Simulation summary

* Cu2 P7 in C2/m, valence-band holes: r2SCAN + SOC (remark: The undoped crystal's own electrons and holes change the coefficient by 10 μV/K or more up to 10¹⁸ per cm³ at 900 K, and the second set's often at heavier doping and lower temperature too. Those values hang on the gap, and on giving electrons and holes the same relaxation time. r2SCAN usually makes a gap too narrow) S at carrier concentration 1e+18 cm⁻³ and T = 900 K 310 μV/K, S at carrier concentration 1e+19 cm⁻³ and T = 900 K 402 μV/K, S at carrier concentration 1e+20 cm⁻³ and T = 900 K 228 μV/K, S at carrier concentration 1e+21 cm⁻³ and T = 900 K 104 μV/K
* Ge2 O8 Sc1 Ta1 in I-4m2, conduction-band electrons: HSE06 + SOC S at carrier concentration 1e+18 cm⁻³ and T = 900 K -770 μV/K, S at carrier concentration 1e+19 cm⁻³ and T = 900 K -572 μV/K, S at carrier concentration 1e+20 cm⁻³ and T = 900 K -374 μV/K, S at carrier concentration 1e+21 cm⁻³ and T = 900 K -181 μV/K
* Ba2CaGa2P4 in C2/m, electrons: r2SCAN + SOC (remark: The undoped crystal's own electrons and holes change the coefficient by 10 μV/K or more up to 10¹⁸ per cm³ at 600 K and up to 10¹⁹ at 900 K, and the second set's often at heavier doping and lower temperature too. Those values hang on the gap, and on giving electrons and holes the same relaxation time. r2SCAN usually makes a gap too narrow. HSE06 gives these bands a gap of 0.86 eV) S at carrier concentration 1e+18 cm⁻³ and T = 900 K -163 μV/K, S at carrier concentration 1e+19 cm⁻³ and T = 900 K -257 μV/K, S at carrier concentration 1e+20 cm⁻³ and T = 900 K -219 μV/K, S at carrier concentration 1e+21 cm⁻³ and T = 900 K -43 μV/K
* orthorhombic BaSi2O5, valence-band holes: r2SCAN + SOC S at carrier concentration 1e+18 cm⁻³ and T = 900 K 847 μV/K, S at carrier concentration 1e+19 cm⁻³ and T = 900 K 648 μV/K, S at carrier concentration 1e+20 cm⁻³ and T = 900 K 450 μV/K, S at carrier concentration 1e+21 cm⁻³ and T = 900 K 250 μV/K